DFT results

Ti₃CrTe₆ (R-3) / r2SCAN+rVV10 / unit cell volume (hexagonal axes, 30 atoms) 766.7 Å³
ordered In₀.₅Al₀.₅N (Cm) / SevenNet-l3i5+D3(BJ) (machine-learned potential) / cell volume V (16 atoms) 206.0 Å³